Computed values

| Compound | Space group | Theory | Result |
|---|---|---|---|
| CaCu5-type SrCu₅ | - | DFT (r2SCAN) | unit cell volume 94.02 Å³; number of atoms in the cell 6 |
| Cs₂CuInBr₆ | Fm3̄m | r²SCAN+rVV10 | unit cell volume (40 atoms) 1227 Å³ |